chalcopyrite AlAgSe2
functional: r2SCAN+rVV10
total (electronic + ionic) dielectric constant used for polaron modeling: 8.4